trigonal MgBr2(0001) covered by rhombohedral KSmS2(0001)
functional: r²SCAN+rVV10 with HSE06 band edges
remark: 4f levels left out
valence-band edge of KSmS2 above that of MgBr2: 5.29 eV
conduction-band edge of KSmS2 above that of MgBr2: 2.92 eV

P-3m1 Ge2As2Te5(0001) on P-3m1 La2O3(0001)
functional: r²SCAN+rVV10 with HSE06 band edges
valence-band edge of Ge2As2Te5 above that of La2O3: 1.92 eV
conduction-band edge of Ge2As2Te5 above that of La2O3: -2.90 eV

I4/mmm Na4OI2(001) on F-43m InSb(100)
functional: r²SCAN+rVV10 with HSE06 band edges
valence-band edge of Na4OI2 above that of InSb: -1.82 eV
conduction-band edge of Na4OI2 above that of InSb: 1.82 eV

rhombohedral Ag3AsSe3(11-20) covered by InSe(0001) (P6_3/mmc)
functional: r²SCAN+rVV10 with HSE06 band edges
valence-band edge of InSe above that of Ag3AsSe3: -1.14 eV
conduction-band edge of InSe above that of Ag3AsSe3: -1.36 eV

tetragonal Si3Ge(110) [diamond structure (100)] covered by tetragonal ZnSiAs2(100), lattice match 2
functional: r²SCAN+rVV10 with HSE06 band edges
remark: not checked against measurements
valence-band edge of ZnSiAs2 above that of Si3Ge: 0.05 eV
conduction-band edge of ZnSiAs2 above that of Si3Ge: 0.91 eV

tetragonal SrS2(001) covered by defect chalcopyrite ZnIn2Te4(100)
functional: r²SCAN+rVV10 with HSE06 band edges
valence-band edge of ZnIn2Te4 above that of SrS2: -0.0728 eV
conduction-band edge of ZnIn2Te4 above that of SrS2: -1.00 eV

Fd-3m Si(110) on P-4m2 Ga2AsP(112) [zincblende (110)], fit 2
functional: r²SCAN+rVV10 with HSE06 band edges
remark: not checked against measurements
valence-band edge of Si above that of Ga2AsP: -0.06 eV
conduction-band edge of Si above that of Ga2AsP: -0.70 eV

I4/mmm XeF2(101) on R-3m CaCN2(01-12), fit 2
functional: r²SCAN+rVV10 with HSE06 band edges
valence-band edge of XeF2 above that of CaCN2: -2.77 eV
conduction-band edge of XeF2 above that of CaCN2: -3.75 eV